DFT results

Crystal; Symmetry; Case; Method; Substitution energy [eV]
TiTaCo₂Al₄; Pmm2; Mo at the Ta position, on 1 of 4 sublattice sites; PET-OMat-S (machine-learned potential); -0.17
Co₃Pd; P4/mmm; Ir at the Pd position, on 1 of 8 sublattice sites; PET-OMat-S (machine-learned potential); 0.17